Computed values

V2CSe2 [P-3m1] by r2SCAN+rVV10 => mean atoms-in-molecules (AIM) charge on V 1.46 e, mean atoms-in-molecules (AIM) charge on C -1.76 e, mean atoms-in-molecules (AIM) charge on Se -0.58 e
ZrPtGa2 [Cmcm] by r²SCAN => mean atoms-in-molecules (AIM) charge on Zr 1.61 e, mean atoms-in-molecules (AIM) charge on Pt -1.65 e, mean atoms-in-molecules (AIM) charge on Ga 0.02 e
Ba2Pd5In3 [Ibam] by r²SCAN => mean atoms-in-molecules (AIM) charge on Ba 1.29 e, mean atoms-in-molecules (AIM) charge on Pd -0.71 e, mean atoms-in-molecules (AIM) charge on In 0.32 e
Sc5Hf5Sn6 [Amm2] by r²SCAN => mean atoms-in-molecules (AIM) charge on Sc 1.35 e, mean atoms-in-molecules (AIM) charge on Hf 0.97 e, mean atoms-in-molecules (AIM) charge on Sn -1.93 e
Sc3Rh4As4 [Immm] by r²SCAN => mean atoms-in-molecules (AIM) charge on Sc 1.61 e, mean atoms-in-molecules (AIM) charge on Rh -0.53 e, mean atoms-in-molecules (AIM) charge on As -0.67 e
CoCrO4·H2O [C2/c] by r2SCAN+U => mean atoms-in-molecules (AIM) charge on Co 1.51 e, mean atoms-in-molecules (AIM) charge on Cr 2.21 e, mean atoms-in-molecules (AIM) charge on O -1.00 e, mean atoms-in-molecules (AIM) charge on H 0.65 e
diopside-type CaMgGe2O6 by r²SCAN => mean atoms-in-molecules (AIM) charge on Ca 1.64 e, mean atoms-in-molecules (AIM) charge on Mg 1.77 e, mean atoms-in-molecules (AIM) charge on Ge 2.45 e, mean atoms-in-molecules (AIM) charge on O -1.39 e
CaAg2SnSe4 [Imma] by r²SCAN => mean atoms-in-molecules (AIM) charge on Ag 0.43 e, mean atoms-in-molecules (AIM) charge on Ca 1.47 e, mean atoms-in-molecules (AIM) charge on Sn 1.23 e, mean atoms-in-molecules (AIM) charge on Se -0.89 e
BiGa2SbO8 [Cmmm] by r²SCAN => mean atoms-in-molecules (AIM) charge on Bi 2.67 e, mean atoms-in-molecules (AIM) charge on Ga 2.06 e, mean atoms-in-molecules (AIM) charge on Sb 3.10 e, mean atoms-in-molecules (AIM) charge on O -1.23 e
GaAl3 [Pmmm] by r²SCAN => mean atoms-in-molecules (AIM) charge on Ga -0.70 e, mean atoms-in-molecules (AIM) charge on Al 0.23 e
ScCrRh2 [P4/mmm] by r²SCAN => mean atoms-in-molecules (AIM) charge on Sc 1.57 e, mean atoms-in-molecules (AIM) charge on Cr 0.79 e, mean atoms-in-molecules (AIM) charge on Rh -1.18 e
B1 LiF by r²SCAN => mean atoms-in-molecules (AIM) charge on Li 0.91 e, mean atoms-in-molecules (AIM) charge on F -0.91 e
BaLa2Se4 [I-42d] by r2SCAN+rVV10 => mean atoms-in-molecules (AIM) charge on Ba 1.39 e, mean atoms-in-molecules (AIM) charge on La 1.84 e, mean atoms-in-molecules (AIM) charge on Se -1.27 e
Rb2LiLaCl6 [Fm-3m] by r2SCAN+rVV10 => mean atoms-in-molecules (AIM) charge on Rb 0.89 e, mean atoms-in-molecules (AIM) charge on Li 0.91 e, mean atoms-in-molecules (AIM) charge on La 2.08 e, mean atoms-in-molecules (AIM) charge on Cl -0.80 e
Y5Al2Sb [I4/mcm] by r²SCAN => mean atoms-in-molecules (AIM) charge on Y 1.29 e, mean atoms-in-molecules (AIM) charge on Al -2.03 e, mean atoms-in-molecules (AIM) charge on Sb -2.20 e
BaZnAl2 [R3m] by r²SCAN => mean atoms-in-molecules (AIM) charge on Ba 1.14 e, mean atoms-in-molecules (AIM) charge on Zn -1.20 e, mean atoms-in-molecules (AIM) charge on Al 0.03 e
Mg5Ni6Ga [Immm] by r²SCAN => mean atoms-in-molecules (AIM) charge on Mg 1.56 e, mean atoms-in-molecules (AIM) charge on Ni -1.31 e, mean atoms-in-molecules (AIM) charge on Ga 0.03 e
Cs2KCuF6 [Fm-3m] by r²SCAN => mean atoms-in-molecules (AIM) charge on Cs 0.92 e, mean atoms-in-molecules (AIM) charge on K 0.89 e, mean atoms-in-molecules (AIM) charge on Cu 1.75 e, mean atoms-in-molecules (AIM) charge on F -0.75 e
U2SnN2 [I4/mmm] by r²SCAN => mean atoms-in-molecules (AIM) charge on U 2.03 e, mean atoms-in-molecules (AIM) charge on Sn -1.01 e, mean atoms-in-molecules (AIM) charge on N -1.53 e
Pd8Zn2In [C2/m] by r²SCAN => mean atoms-in-molecules (AIM) charge on Pd -0.24 e, mean atoms-in-molecules (AIM) charge on Zn 0.54 e, mean atoms-in-molecules (AIM) charge on In 0.84 e
Cs2NbI5Br [I4mm] by r2SCAN+rVV10 => mean atoms-in-molecules (AIM) charge on Cs 0.84 e, mean atoms-in-molecules (AIM) charge on Nb 1.73 e, mean atoms-in-molecules (AIM) charge on I -0.57 e, mean atoms-in-molecules (AIM) charge on Br -0.58 e
Pd9CuIn2 [P4/mmm] by r²SCAN => mean atoms-in-molecules (AIM) charge on Pd -0.22 e, mean atoms-in-molecules (AIM) charge on Cu 0.31 e, mean atoms-in-molecules (AIM) charge on In 0.85 e
Cs3RbMo2O8 [P-3m1] by r²SCAN => mean atoms-in-molecules (AIM) charge on Cs 0.89 e, mean atoms-in-molecules (AIM) charge on Rb 0.88 e, mean atoms-in-molecules (AIM) charge on Mo 2.65 e, mean atoms-in-molecules (AIM) charge on O -1.11 e
BaAs2Te2Se6 [P-1] by r2SCAN+rVV10 => mean atoms-in-molecules (AIM) charge on Ba 1.50 e, mean atoms-in-molecules (AIM) charge on As 0.54 e, mean atoms-in-molecules (AIM) charge on Te 0.42 e, mean atoms-in-molecules (AIM) charge on Se -0.57 e
Sc3As2Te [I4/mmm] by r²SCAN => mean atoms-in-molecules (AIM) charge on Sc 1.63 e, mean atoms-in-molecules (AIM) charge on As -1.77 e, mean atoms-in-molecules (AIM) charge on Te -1.36 e
Hf3Ga3Al2 [Cmcm] by r²SCAN => mean atoms-in-molecules (AIM) charge on Hf 1.26 e, mean atoms-in-molecules (AIM) charge on Ga -1.80 e, mean atoms-in-molecules (AIM) charge on Al 0.80 e
VMnFeSi [F-43m] by r²SCAN => mean atoms-in-molecules (AIM) charge on V 1.03 e, mean atoms-in-molecules (AIM) charge on Mn -0.26 e, mean atoms-in-molecules (AIM) charge on Fe -0.54 e, mean atoms-in-molecules (AIM) charge on Si -0.22 e
BaZnIn3 [I4mm] by r²SCAN => mean atoms-in-molecules (AIM) charge on Ba 1.23 e, mean atoms-in-molecules (AIM) charge on Zn -0.32 e, mean atoms-in-molecules (AIM) charge on In -0.30 e
Ta4NbIn [C2/m] by r²SCAN => mean atoms-in-molecules (AIM) charge on Ta 0.12 e, mean atoms-in-molecules (AIM) charge on Nb 0.20 e, mean atoms-in-molecules (AIM) charge on In -0.69 e
Sc3IrIn3Ge2 [P-62m] by r²SCAN => mean atoms-in-molecules (AIM) charge on Sc 1.53 e, mean atoms-in-molecules (AIM) charge on Ir -1.87 e, mean atoms-in-molecules (AIM) charge on In 0.13 e, mean atoms-in-molecules (AIM) charge on Ge -1.56 e
Mg16AgAl12 [R3m] by r²SCAN => mean atoms-in-molecules (AIM) charge on Mg 1.39 e, mean atoms-in-molecules (AIM) charge on Ag -1.16 e, mean atoms-in-molecules (AIM) charge on Al -1.76 e
C4H2Cl2N2 [P21/c] by r2SCAN+rVV10 => mean atoms-in-molecules (AIM) charge on C 0.66 e, mean atoms-in-molecules (AIM) charge on H 0.14 e, mean atoms-in-molecules (AIM) charge on N -1.26 e, mean atoms-in-molecules (AIM) charge on Cl -0.20 e